Rb3AuGe4 (Pmmn) was studied in r2SCAN meta-GGA, where its elastic constant C44 equals 8.0 GPa, its elastic constant C55 equals 6.0 GPa and its elastic constant C66 equals 8.4 GPa.

Within r2SCAN+rVV10, Rb2YNpS4 (P2/m) is found to have a magnitude of ms(Np) with SOC of 3.47 μ_B.

Within r2SCAN with HSE06 band edges, interstitial O in LaTaO4 (Cmc21) (remark: further charges may be stable; The perfect crystal gains by a distortion that a defect or a carrier set off in the larger supercell, so it is probably unstable at 0 K, and these numbers are for the undistorted form) is found to have a (0/2-) defect level above the top of the valence band of 2.18 eV and a (0/2-) defect level below the bottom of the conduction band of 2.73 eV.

Within r2SCAN+rVV10, Rb5GeP3 (Pnma) is found to have an energy above hull (E_hull) of 0.0 meV atom⁻¹, an E_coh per atom of 2.58 eV atom⁻¹ and a crystal density of 3.39 g/cm³.

Within r2SCAN + SOC, LaCo2Cu (R-3m) is found to have an orbital magnetic moment of cobalt with spins along c of 0.069 μ_B, an orbital magnetic moment of copper with spins along c of -0.001 μ_B, a cobalt orbital moment m_orb for S ∥ a of 0.073 μ_B and a copper orbital moment m_orb for S ∥ a of 0.005 μ_B.

Within r2SCAN+rVV10 and r2SCAN, Mo3Te4Se2 (P3m1) is found to have an average electronic contribution to the dielectric constant of 14.18.

CdIn2GeN4 (I-42m) was studied in HSE06 hybrid DFT, where its computed energy gap equals 1.15 eV.

Within SevenNet-l3i5 (machine-learned potential), Ag8Ga (I4/mmm) is found to have an atomic volume of 17.9 Å³ per atom.

Within r2SCAN shifted to the HSE06 gap, K2Ca2(CO3)3 (R3) is found to have a RI (long-wavelength limit) of 1.60, an optical permittivity ε_opt of 2.55, a n(589 nm) of 1.61, a double refraction at long wavelengths of 0.019, a refractive-index anisotropy at 589 nm of 0.020 and an Abbe number of 65.

Within r2SCAN+U, Cu2Mn3Sn(PO4)6 (P1) is found to have an electron effective mass of 6.80 m_0.

Sc4P3S (Cmmm) was studied in r2SCAN meta-GGA, where its ΔEf equals -1.85 eV atom⁻¹.

MgNi3F8 (R-3m) was studied in r2SCAN+U+rVV10, where its hole effective mass mh* in the (001) plane equals 6.6 m_0 and its c-axis hole effective mass equals 14 m_0.

SrSnO3 (R-3) was studied in r2SCAN meta-GGA, where its energy above hull (E_hull) equals 64 meV atom⁻¹, its E_coh per atom equals 5.13 eV atom⁻¹, its crystal density equals 5.74 g/cm³ and its formation energy per atom including spin-orbit coupling equals -2.414 eV atom⁻¹. In the lab, SrSnO3 (perovskite, Pnma) shows a density of 6.434 g/cm³ (from unit-cell volume).

Within BEEF-vdW, the (10-10) face of CaAs (P-62m) (11.3 Å film) is found to have an E_vac − EF of 3.43 eV.

Within r2SCAN meta-GGA, Mg4In3 (I4/mmm) is found to have a computed energy gap of 0.00 eV.

Within TM, Mo2CrTaN4 (P-3m1) is found to have a density of electronic states g(E) within roughly 0.2 eV on either side of the Fermi level of 0.466 states/eV per atom.